Mg3CdZn2As4 (No. 105), start: r²SCAN, carriers: electrons by G0W0 from r2SCAN => minimum eigenvalue of the G0W0 electron effective mass tensor 0.08 mₑ, largest principal electron effective mass (G₀W₀) 0.10 mₑ, assured conduction-band density of states effective mass in the G0W0 approximation 0.08 mₑ, Nv*K* (electrons, G_0W_0) 0.9, assured n-type complexity factor calculated with G0W0 0.9
LaOs2Ga2C (P4/mmm) by r2SCAN+SOC => formation enthalpy -0.3 eV atom⁻¹
MnVO3 (No. 2) by r2SCAN+U => shear modulus G 67 GPa, E 177 GPa
LaNiRhSb2 (No. 129) by r²SCAN => partial DOS of La 5d states at EF per eV and La atom 0.35, partial DOS of La 4f states at EF per eV and La atom 0.074, partial DOS of Ni 3d states at EF per eV and Ni atom 0.31, partial DOS of Rh 4d states at EF per eV and Rh atom 0.54, partial DOS of Sb 5s states at EF per eV and Sb atom 0.040, partial DOS of Sb 5p states at EF per eV and Sb atom 0.22
NdZn5 (No. 191) by r²SCAN => electronic density of states at the Fermi level N(EF) 0.32 per eV per atom
Rb2NaLaCl6 (P21/c) by r2SCAN+SOC => energy separation of the spin-split valence bands 0.00 meV, valence-band spin-splitting coefficient α 0.00 eV Å, spin-splitting energy ΔE (CB) 0.00 meV, SOC-induced spin-splitting parameter α (conduction band) 0.00 eV Å
Sr2MgZn2O5 (No. 12) by r²SCAN => volumetric mass density 5.40 g/cm³, cohesive energy (E_coh) 4.66 eV atom⁻¹
Cu2MnO4 (Fddd) by r2SCAN+U => closest Cu–O contact distance 1.86 Å, closest Mn–O contact distance 1.92 Å
ZrTi2 (No. 63) by r²SCAN => average Bader volume of Zr 22.2 Å^3, average Bader volume of Ti 17.9 Å^3
Ca2MgO3 (Immm), at 1.5 GPa by r²SCAN => calculated minimum direct band gap 5.139 eV
Ni3Cu (No. 187) by r²SCAN => total magnetic moment per atom 0.0 μ_B/atom
GdY7O12 (I212121) by r²SCAN => rms displacement of Gd along the a axis at 298 K 0.062 Å, root-mean-square displacement of gadolinium atoms along b at 298 K 0.062 Å, Gd c-axis RMS displacement at 298 K 0.062 Å, rms displacement of Y along the a axis at 298 K 0.063 Å, root-mean-square displacement of yttrium atoms along b at 298 K 0.063 Å, Y c-axis RMS displacement at 298 K 0.063 Å
2H-silicon carbide, substitutional H impurity at the Si site, substituted fraction x = 1/24 by MGGAC (remark: doubtful) => median of the optical transition energies 8.306 eV
NbMnCoPt (No. 47) by r²SCAN => electric field gradient Vzz at Nb 2.04 ×10²¹ V/m², Nb quadrupolar coupling constant CQ (absolute value) 15.8 MHz, max. NQR freq. (Nb) 2.55 MHz, electric field gradient Vzz at Mn -1.32 ×10²¹ V/m²
Lu(SeO3)F (No. 14) by r²SCAN => closest Se–O contact distance 1.68 Å, closest Lu–F contact distance 2.15 Å
Hf2Pd2GaSb (No. 122) by r²SCAN => energy above hull (E_hull) 0.0 meV/atom, cohesive energy (E_coh) 5.15 eV atom⁻¹, volumetric mass density 10.47 g/cm³, SOC-corrected formation energy -0.765 eV atom⁻¹
zinc ultraphosphate (No. 2) by r²SCAN => closest P–O contact distance 1.45 Å, closest Zn–O contact distance 1.99 Å
NdTm3S6 (P21/m) by r2SCAN shifted to the HSE06 gap (remark: 4f levels left out) => calculated absorption onset relative to the band gap 0.69 eV, lowest photon energy with direct absorption coefficient α_dir ≥ 10 μm⁻¹ 3.87 eV, direct absorption coefficient at 589 nm 0.050 per μm, ideal solar cell efficiency for a 0.5 μm thick absorber with direct absorption only 10.0 %
Y2AgHg (Fm-3m) by r²SCAN => bulk modulus 74 GPa
InSb0.3125As0.6875/GaSb interface grown on InSb0.3125As0.6875(001) by HSE06+SOC => VBO (InSb0.3125As0.6875 − GaSb) -0.332 eV, calculated Eg(GaSb) 0.329 eV
Zr3VRu4 (No. 229) by r²SCAN => volumetric mass density 9.194 g/cm³, mean NN distance 2.775 Å, unit-cell parameter a 6.409 Å, mean V–neighbor distance (8 nearest neighbors) 2.775 Å, mean Zr–neighbor distance (8 nearest neighbors) 2.775 Å
cubic SrTiO3(100)/hexagonal MoSe2(0001) stack by r2SCAN+rVV10 => work of separation per unit area 0.517 J m⁻², shortest nearest-neighbor distance across the interface 2.92 Å, interface dipole barrier 0.291 eV
ZrTi2Zn (No. 123) by r²SCAN => interband imaginary permittivity ε″ at 3 eV 17, interband imaginary permittivity ε″ at 5 eV 6.8
Ir(111) bonded to scheelite-type CaMoO4(112) by r2SCAN+rVV10 with HSE06 band edges => barrier height ΦBn 1.18 eV
Ag3PdF7 (No. 8) by r²SCAN => energy above hull (E_hull) 29 meV/atom, cohesive energy (E_coh) 3.07 eV atom⁻¹, volumetric mass density 6.06 g/cm³
Bi2Sb2S3 (No. 166), at a temperature of 300 K by r2SCAN+rVV10 => median speed of the phonons responsible for heat conduction along the easiest heat-flow direction 1.1 km/s, median heat-carrier lifetime in the most thermally conductive direction 11 ps
beta-MgMoO4 (C2/m), Cu substituting for Mg (site 1 of 2), 1 in 4 by r²SCAN => substitutional energy 5.3 eV
SrBiBS4 (No. 12), -2.4% biaxial strain parallel to (100) by r²SCAN => frequency of the lowest Γ-point optical mode (negative values denote imaginary frequencies) 22.80 cm⁻¹, average ε∞ 6.336, polarization-averaged long-wavelength refractive index 2.517
paramontroseite vanadium dioxide (No. 62), at a temperature of 300 K by r2SCAN+U => κL along a in a single 100 nm grain 6.2 W/mK, lattice thermal conductivity κL of an individual 100 nm crystallite along the b axis 13 W/mK, κL along c in a single 100 nm grain 4.0 W/mK
Ti2PoO6 (No. 60), gap: HSE06, wavelength: 589, thickness: 500 by r²SCAN => calculated Kane parameter Ep for the transition across the lowest direct bandgap 0.03 eV
Ba2Zn3Bi4 (Cmce) by r2SCAN+rVV10 => partial DOS of Ba 5d states at EF per eV and Ba atom 0.16, partial DOS of Zn 3d states at EF per eV and Zn atom 0.009, partial DOS of Bi 6s states at EF per eV and Bi atom 0.012, partial DOS of Bi 6p states at EF per eV and Bi atom 0.51
Rb5AuSb2 (R-3m) by r2SCAN+rVV10 => Sb 5p orbital occupancy per atom 4.6, barycentre of the filled part of the Sb 5p band referenced to the valence band edge Ev -0.88 eV